{"formula": "Zr6Ga2C", "sg": "P21/c", "xc": "r²SCAN", "cell volume (18 atoms) [Å³]": 356.8}
{"formula": "LaAg2SbO2Se2", "sg": "P4mm, No. 99", "xc": "LAK", "cell volume (8 atoms) [Å³]": 163.1}
{"formula": "Ni4GeSi3", "sg": "Amm2", "xc": "MACE-MPA-0 (machine-learned potential)", "cell volume [Å³]": 191.2, "number of formula units Z": 2}
{"formula": "Hf2Zr2Se5Te3", "sg": "Pm, No. 6", "xc": "r²SCAN+D3(BJ)-ATM", "cell volume [Å³]": 335.3, "number of formula units Z": 1}
{"formula": "B13Ge2", "sg": "R-3m, No. 166", "xc": "PBE", "cell volume (hexagonal axes) [Å³]": 420.8, "number of formula units Z": 3}
{"formula": "anti-Ruddlesden-Popper Sr4P2O", "xc": "PBE", "cell volume (Z = 2) [Å³]": 373.1}
{"formula": "W-Ru compound WRu8", "sg": "I4/mmm, No. 139", "xc": "r²SCAN", "cell volume [Å³]": 248.7, "number of atoms in the cell": 18}
{"formula": "CdCl2-type NiI2", "sg": "R-3m", "xc": "rev-vdW-DF2", "remark": "not the ground state", "cell volume (hexagonal axes) [Å³]": 259.9, "number of formula units Z": 3}
{"formula": "Ba-Pd-Au compound Ba2Pd2Au", "sg": "Cmcm, No. 63", "xc": "r²SCAN", "cell volume (Z = 4) [Å³]": 577.2, "volume per atom [Å³]": 28.86}
{"formula": "T′-La2CuO4", "sg": "I4/mmm", "xc": "PBEsol", "cell volume (14 atoms) [Å³]": 196.1}
{"formula": "CrB-type VB", "sg": "Cmcm", "xc": "SCAN+rVV10", "cell volume [Å³]": 71.29, "number of formula units Z": 4}
{"formula": "PdPt3SiGe3", "sg": "Pm, No. 6", "xc": "MACE-MPA-0 (machine-learned potential)", "cell volume (8 atoms) [Å³]": 130.4}